MS-B86bl gives cubic TaPt<sub>7</sub> (Fm-3m, #225) (cell parameters taken from TaIr<sub>7</sub>) a DOS within ~0.2 eV of E<sub>F</sub> of 0.884 states/eV per atom.
DFT (PBEsol) predicts that tetragonal Mg<sub>2</sub>Pt<sub>2</sub>ZnIn (P-4m2, #115) (under 2 GPa pressure) has a DOS within ~0.2 eV of E<sub>F</sub> of 0.409 states/eV per atom.
WC gives trigonal Fe<sub>5</sub>Sn (P-3m1, #164) a DOS within ~0.2 eV of E<sub>F</sub> of 0.821 states/eV per atom, a DOS spin polarization near E<sub>F</sub> of -21.91 % and a maximum spin magnetic moment on a single atom of 2.405 μ_B.
HSE06 hybrid DFT predicts that tetragonal MnAgZnIn (P4mm, #99) (-0.75% axial strain in the [110] direction) (remark: doubtful: it relaxed to a cell whose proportions differ from the given one's by over 8%) has a DOS within ~0.2 eV of E<sub>F</sub> of 0.285 states/eV per atom, a DOS spin polarization near E<sub>F</sub> of -15.11 %, a maximum spin magnetic moment on a single atom of 4.275 μ_B, an elastic strain energy of 0.209 meV atom⁻¹ and a uniaxial normal stress (compression negative) of -0.673 GPa.
v2-sregTM gives the (100) surface of CoPt2Cu (I4/mmm) (7.6 Å film) a DOS within ~0.2 eV of E<sub>F</sub> of 0.756 states/eV per atom, a DOS spin polarization near E<sub>F</sub> of -28.59 % and a maximum spin magnetic moment on a single atom of 2.117 μ_B.
HSE06 hybrid DFT gives BaMg2Cu2 (I4/mmm) (-1.5% uniaxial strain along [001]) a DOS within ~0.2 eV of E<sub>F</sub> of 0.468 states/eV per atom and a uniaxial normal stress (compression negative) of -0.238 GPa.
revTPSS predicts that SrLaAu2Sb2 (P-3m1) has a DOS within ~0.2 eV of E<sub>F</sub> of 0.372 states/eV per atom.
HSE06 hybrid DFT gives hexagonal HfAuB<sub>4</sub> (P6/mmm, #191) a DOS within ~0.2 eV of E<sub>F</sub> of 0.271 states/eV per atom.
OFR2 gives tetragonal Ni<sub>4</sub>AuIn<sub>3</sub> (P4/mmm, #123) a DOS within ~0.2 eV of E<sub>F</sub> of 0.536 states/eV per atom.
optB88-vdW predicts that NiSbSe4 (C2/m) (at 0.5 GPa) has a DOS within ~0.2 eV of E<sub>F</sub> of 0.617 states/eV per atom.
DFT (PBEsol) gives the (110) surface of tetragonal RuIr<sub>3</sub> (P4/mmm, #123) (7.6 Å thick film) a DOS within ~0.2 eV of E<sub>F</sub> of 1.438 states/eV per atom.
HSE06 hybrid DFT gives cubic ScNi<sub>4</sub>Cu (F-43m, #216) (under 4 GPa pressure) a DOS within ~0.2 eV of E<sub>F</sub> of 0.433 states/eV per atom.
HSE06 hybrid DFT predicts that hexagonal Ti<sub>2</sub>AgPtGa<sub>2</sub> (P-6m2, #187) has a DOS within ~0.2 eV of E<sub>F</sub> of 0.540 states/eV per atom.
DFT (PBEsol) gives Hf3CoNi2Si3 (P3m1) (remark: doubtful: the average over energy may be far from the value at the Fermi level itself, and can even change the other way) a DOS within ~0.2 eV of E<sub>F</sub> of 0.582 states/eV per atom.
DFT (PBEsol) predicts that orthorhombic Sc<sub>3</sub>ZnC (Cmcm, #63) (cell parameters taken from Sc<sub>3</sub>ZnO) has a DOS within ~0.2 eV of E<sub>F</sub> of 1.149 states/eV per atom.
r2SCAN meta-GGA predicts that rhombohedral La<sub>5</sub>As<sub>4</sub>Bi (R-3m, #166) has a DOS within ~0.2 eV of E<sub>F</sub> of 0.124 states/eV per atom.
r2SCAN meta-GGA gives tetragonal Fe<sub>2</sub>PtPd (P4/mmm, #123) (biaxial ε<sub>∥</sub> = +2.4%, (001) plane) a DOS within ~0.2 eV of E<sub>F</sub> of 0.682 states/eV per atom, a ⟨v<sub>F</sub>⟩ of 4.184 10⁵ m/s, a DOS spin polarization near E<sub>F</sub> of -67.12 %, a maximum spin magnetic moment on a single atom of 3.327 μ_B, an elastic strain energy of 13.61 meV atom⁻¹ and an average in-plane normal stress (+ tensile, − compressive) of 6.130 GPa.
DFT (PBEsol) gives orthorhombic FeB<sub>2</sub> (Pmmn, #59) a DOS within ~0.2 eV of E<sub>F</sub> of 0.304 states/eV per atom.
vdW-DF-C09 gives cubic Sc<sub>2</sub>RuPd (Fm-3m, #225) a DOS within ~0.2 eV of E<sub>F</sub> of 0.368 states/eV per atom, a ⟨v<sub>F</sub>⟩ of 4.807 10⁵ m/s, an arithmetic mean of the Voigt and Reuss shear moduli of 56.33 GPa, a VRH Young's modulus of 149.6 GPa, an elastic stiffness coefficient c<sub>11</sub> of 218.0 GPa and an elastic stiffness coefficient c<sub>12</sub> of 107.8 GPa.
revTPSS gives tetragonal La<sub>2</sub>NiSnO<sub>6</sub> (P4/mmm, #123) a DOS within ~0.2 eV of E<sub>F</sub> of 0.097 states/eV per atom and a DOS spin polarization near E<sub>F</sub> of -49.83 %.
WC gives orthorhombic ZnZrTa (Cmme, #67) a DOS within ~0.2 eV of E<sub>F</sub> of 0.884 states/eV per atom.
DFT (PBEsol) gives tetragonal Mn<sub>2</sub>PbAl (P4/mmm, #123) (cell parameters taken from Mn<sub>2</sub>GaAl) a DOS within ~0.2 eV of E<sub>F</sub> of 0.911 states/eV per atom, a ⟨v<sub>F</sub>⟩ of 2.892 10⁵ m/s, a DOS spin polarization near E<sub>F</sub> of -68.63 % and a maximum spin magnetic moment on a single atom of 1.252 μ_B.
DFT (PBEsol) gives the (100) surface of CaRu2GeAs (I4mm) (4.2 Å film) a DOS within ~0.2 eV of E<sub>F</sub> of 1.022 states/eV per atom.
r2SCAN meta-GGA gives the (100) surface of tetragonal V<sub>5</sub>Al<sub>3</sub> (I-4m2, #119) (3.7 Å thick film) a DOS within ~0.2 eV of E<sub>F</sub> of 0.846 states/eV per atom.